Formula	Space group	Case	Functional	Vacuum work function [eV]
Hf5CSb3	P6_3/mcm, #193	(11-20) facet	DFT-r2SCAN	4.2
Ni2AuCuSn4	P-3m1, #164	(10-10) facet, 7.0 Å film	GAM	4.0
Co3Pt2Al	P4/mmm, #123	(110) facet, 7.6 Å film	DFT-r2SCAN	4.8
ZrTiGe	P-62m, #189	(10-10) facet, 18.3 Å film	DFT-r2SCAN	3.6